{"formula": "GeRuSi", "sg": "Pnma, orthorhombic", "xc": "r2SCAN", "cell volume (Z = 4) [Å³]": 177.1}
{"formula": "Cd₂MgTe₃", "sg": "P3m1, trigonal", "xc": "PBE+D3", "cell volume [Å³]": 204.0, "number of atoms in the cell": 6}
{"formula": "Cd₃O₉PbSi₂", "sg": "P2₁/c, monoclinic", "xc": "r2SCAN", "cell volume (Z = 4) [Å³]": 765.0}
{"formula": "ordered Zr₀.₅Ti₀.₅Rh₂Zn", "sg": "P4/mmm, tetragonal", "xc": "r2SCAN", "cell volume (8 atoms) [Å³]": 116.6}